{"compound": "Ni3Bi2Se2", "space_group": "C2/m", "method": "r²SCAN", "unit cell volume (28 atoms) [Å³]": 546.0}
{"compound": "Ni11Si5", "space_group": "Pm-3m", "method": "PBEsol", "unit cell volume [Å³]": 168.7, "number of atoms in the cell": 16, "volume per atom [Å³]": 10.54}
{"compound": "ScSi", "space_group": "Pnma", "method": "r²SCAN", "unit cell volume [Å³]": 144.4, "number of atoms in the cell": 8}
{"compound": "La6Zn4AlSi", "space_group": "I4/mmm", "method": "r²SCAN", "unit cell volume (24 atoms) [Å³]": 635.9, "volume per atom [Å³]": 26.50}